DFT results

According to DFT (r2SCAN), IrMnTi2 (P4/mmm) has a mean Bader basin volume (Ti) of 9.2 Å³, a mean Bader basin volume (Mn) of 15.7 Å³ and a mean Bader basin volume (Ir) of 21.2 Å³. At the DFT (r2SCAN) level, YGd3O6 (R-3) shows a mean Bader basin volume (Gd) of 15.5 Å³, a mean Bader basin volume (Y) of 12.3 Å³ and a mean Bader basin volume (O) of 16.2 Å³.